Q: What does r2SCAN give for UCrLi2Se4 (No. 10)?
A: The Drude plasma frequency is 0.92 eV, the rms band velocity at the Fermi level is 1.70 ×10⁵ m/s, the bulk resistivity × electron mean free path is 108 ×10⁻¹⁶ Ω m², the minimum plasma energy ħω_p is 0.56 eV, the maximum Drude plasma frequency is 1.11 eV and the ρλ along the most favorable axis is 81.4 ×10⁻¹⁶ Ω m².

Task: estimate the r2SCAN+rVV10 result for the (113) surface of MgCdSe2 (P-4m2).
Answer: surface energy γ 0.68 J m-2

Q: What does r2SCAN give for CuMg2AlTe4 (I-42m)?
A: The modulus of rigidity (G) is 18 GPa and the Young's modulus of elasticity is 48 GPa.

Q: What does PBEsol give for Ni7Ir (No. 225)?
A: The lowest zone-centre optic mode frequency (negative when imaginary) is 114.4 cm^-1.